Within r²SCAN, Cr3Rh4Ga (I4/mmm) is found to have an ω_p of 3.51 eV, a √⟨v_F²⟩ of 2.48 ×10⁵ m/s, a ρλ of 12.5 ×10⁻¹⁶ Ω m², a lowest free-carrier plasma energy of 2.70 eV, a Drude plasma energy (maximum over directions) of 3.85 eV and a resistivity–mean free path product along the best axis of 10.5 ×10⁻¹⁶ Ω m². Within r²SCAN, Zn3Ni4 (R-3, rhombohedral) is found to have an ω_p of 3.85 eV, a √⟨v_F²⟩ of 3.11 ×10⁵ m/s, a ρλ of 12.2 ×10⁻¹⁶ Ω m², a lowest free-carrier plasma energy of 3.38 eV, a Drude plasma energy (maximum over directions) of 4.06 eV and a resistivity–mean free path product along the best axis of 11.1 ×10⁻¹⁶ Ω m². Within r²SCAN, Ir5FeMg2Si2 (P4/mbm, tetragonal) is found to have an ω_p of 3.83 eV, a √⟨v_F²⟩ of 5.79 ×10⁵ m/s, a ρλ of 20.6 ×10⁻¹⁶ Ω m², a lowest free-carrier plasma energy of 2.21 eV, a Drude plasma energy (maximum over directions) of 5.84 eV and a resistivity–mean free path product along the best axis of 9.15 ×10⁻¹⁶ Ω m². Cu2PtHf3 (P-3m1, trigonal) was studied in r²SCAN, where its ω_p equals 3.28 eV, its √⟨v_F²⟩ equals 2.95 ×10⁵ m/s, its ρλ equals 14.6 ×10⁻¹⁶ Ω m², its lowest free-carrier plasma energy equals 2.86 eV, its Drude plasma energy (maximum over directions) equals 3.47 eV and its resistivity–mean free path product along the best axis equals 13.3 ×10⁻¹⁶ Ω m². PdRhV2 (P4/mmm, tetragonal) was studied in r²SCAN, where its ω_p equals 4.62 eV, its √⟨v_F²⟩ equals 4.25 ×10⁵ m/s, its ρλ equals 10.9 ×10⁻¹⁶ Ω m², its lowest free-carrier plasma energy equals 4.49 eV, its Drude plasma energy (maximum over directions) equals 4.68 eV and its resistivity–mean free path product along the best axis equals 10.5 ×10⁻¹⁶ Ω m². Within r²SCAN, In3Au2Ba3 (Cmcm, orthorhombic) is found to have an ω_p of 2.86 eV, a √⟨v_F²⟩ of 3.95 ×10⁵ m/s, a ρλ of 24.9 ×10⁻¹⁶ Ω m², a lowest free-carrier plasma energy of 2.54 eV, a Drude plasma energy (maximum over directions) of 3.33 eV and a resistivity–mean free path product along the best axis of 18.1 ×10⁻¹⁶ Ω m². Within r²SCAN, MnMoGe (I4/mmm, tetragonal) is found to have an ω_p of 2.65 eV, a √⟨v_F²⟩ of 2.95 ×10⁵ m/s, a ρλ of 22.6 ×10⁻¹⁶ Ω m², a lowest free-carrier plasma energy of 1.36 eV, a Drude plasma energy (maximum over directions) of 3.10 eV and a resistivity–mean free path product along the best axis of 16.8 ×10⁻¹⁶ Ω m². Within r²SCAN, Ba2Zn4Ga3Sn (P-4m2) is found to have an ω_p of 4.93 eV, a √⟨v_F²⟩ of 7.23 ×10⁵ m/s, a ρλ of 15.2 ×10⁻¹⁶ Ω m², a lowest free-carrier plasma energy of 3.68 eV, a Drude plasma energy (maximum over directions) of 5.46 eV and a resistivity–mean free path product along the best axis of 12.3 ×10⁻¹⁶ Ω m².